| Formula | Space group | Method | Remark | Result |
|---|---|---|---|---|
| monoclinic Mg3TeSe2 | Cc | r²SCAN | - | unit cell volume 686.2 Å³; number of formula units Z 4; volume per atom 28.59 Å³ |
| orthorhombic NiTi2 | Fmmm | GGA-PBEsol | doubtful: it relaxed to a cell whose proportions differ from the given one's by over 8% | unit cell volume 169.4 Å³; number of formula units Z 4 |
| Sc4P3Se | I4/mmm | r²SCAN | - | unit cell volume (16 atoms) 306.0 Å³ |
| orthorhombic PtGeS | Pca21 | r²SCAN | - | unit cell volume (12 atoms) 205.3 Å³; volume per atom 17.11 Å³ |
| Hf2N2O | I4/mmm | SevenNet-0 (machine-learned potential) | - | unit cell volume (Z = 2) 174.2 Å³ |
| cubic AlCdRhIr | F-43m | HSE06 | - | unit cell volume (16 atoms) 236.9 Å³ |
| tetragonal CdTe | P4/nmm | GGA-PBE | - | unit cell volume (4 atoms) 143.3 Å³ |
| trigonal Sn3Ag2Au3Pd4 | P-3m1 | PET-OMat-S (machine-learned potential) | - | unit cell volume (12 atoms) 217.2 Å³; volume per atom 18.10 Å³ |
| orthorhombic HgCa2As2 | Cmc21 | r²SCAN | - | unit cell volume (20 atoms) 507.2 Å³ |
| tetragonal TiSe2 | I41/amd | CHGNet 0.3.0 (machine-learned potential) | - | unit cell volume (12 atoms) 274.5 Å³ |
| AlC2N | R3m | HSE06 | - | unit cell volume (hexagonal axes) 96.36 Å³; number of formula units Z 3; volume per atom 8.030 Å³ |
| orthorhombic CaBa2O3 | Immm | r²SCAN | - | unit cell volume 224.5 Å³; number of formula units Z 2 |